Computed values

r2SCAN+SOC gives monoclinic As1 N1 Nb1 Ta1 [Pc, no. 7] a conventional cell volume (Z = 2) of 130.9 Å³.

DFT-PBEsol predicts that CrW3Si8 [C222] has a unit cell volume of 310.6 Å³ and a number of formula units Z of 2.

DFT-r2SCAN gives 33R-SiC a unit cell volume (hexagonal axes) of 681.9 Å³, a number of atoms in the cell of 66 and a volume per atom of 10.33 Å³.

PBE+U gives hexagonal Cr2 F9 Rb3 [P6₃/mmc, no. 194] a unit cell volume of 489.7 Å³ and a number of atoms in the cell of 28.